Simulation summary

With DFT-r2SCAN, we obtain for the Zr3Cu4Si2 (11-21) surface in P-62m, #189 (terminated by 2 Si, with 2 Zr beneath and, on the other side, terminated by 2 Cu, with Zr beneath) a mean surface excess energy per unit area of 1.95 J/m^2 and an average isotropic surface stress (positive = tensile) of 1.6 N/m.

With DFT-r2SCAN, we obtain for the D023 TiAl3 (0 0 1) surface (Al-terminated, with Ti beneath and, on the other side, terminated by 2 Al, with Al beneath) a mean surface excess energy per unit area of 1.76 J/m^2 and an average isotropic surface stress (positive = tensile) of 0.2 N/m.

Calculations on the Tb3Co11B4 (10-11) surface in P6/mmm, #191 (Co-terminated, with TbCo3B beneath and, on the other side, TbCo3B-terminated, with Co beneath) with DFT-r2SCAN yield a mean surface excess energy per unit area of 2.32 J/m^2 and an average isotropic surface stress (positive = tensile) of 1.1 N/m.

With DFT-r2SCAN, we obtain for the PrNi4B (10-10) surface in P6/mmm, #191 (NiB-terminated, with 4 Ni beneath and, on the other side, Pr2Ni2-terminated, with NiB beneath) a mean surface excess energy per unit area of 1.96 J/m^2 and an average isotropic surface stress (positive = tensile) of 2.1 N/m.

With DFT-r2SCAN, we obtain for the B2 YIr (1 1 1) surface (Y-terminated, with Ir beneath and, on the other side, Ir-terminated, with Y beneath) a mean surface excess energy per unit area of 1.66 J/m^2 and an average isotropic surface stress (positive = tensile) of 1.8 N/m.

Calculations on the Ga2GeO4 (1 0 0) surface in Ama2, #40 (GeO-terminated, with O beneath and, on the other side, O-terminated, with Ga beneath) with DFT-r2SCAN yield a mean surface excess energy per unit area of 0.68 J/m^2, a bulk CBM minus lowest unoccupied surface-state energy of 0.33 eV and an average isotropic surface stress (positive = tensile) of 0.3 N/m.

With DFT-r2SCAN, we obtain for the LaMnCoGe2 (1 0 3) surface in I-4m2, #119 (Mn-terminated, with Ge beneath and, on the other side, Co-terminated, with Ge beneath) a mean surface excess energy per unit area of 1.11 J/m^2 and an average isotropic surface stress (positive = tensile) of 0.4 N/m.

Calculations on the CuHg2BS4 (1 0 2) surface in I-4, #82 (S-terminated, with CuHg2BS beneath and, on the other side, terminated by 2 S, with CuHg2BS beneath) with DFT-r2SCAN yield a mean surface excess energy per unit area of 0.28 J/m^2 and an average isotropic surface stress (positive = tensile) of 0.1 N/m.